First-principles data

* ordered Si$_{0.5}$Ge$_{0.5}$ (space group P3m1), at 1.5 GPa: PET-OMAD-S (machine-learned potential) frequency of the lowest Γ-point optical mode (negative values denote imaginary frequencies) 53.35 cm⁻¹
* ZnRhTa$_{2}$ (space group P4/nmm), spin-paired calculation: DFT (r2SCAN) enthalpy of formation -0.28 eV atom⁻¹
* CuCo$_{3}$Y$_{3}$ (space group Cmcm): DFT (r2SCAN) density of states at the Fermi level 0.33 per eV per atom
* SrPt2Al9 (space group I41/amd): DFT (r2SCAN) d$_{NN}$(Pt–Al) 2.61 Å, d$_{NN}$(Sr–Al) 3.37 Å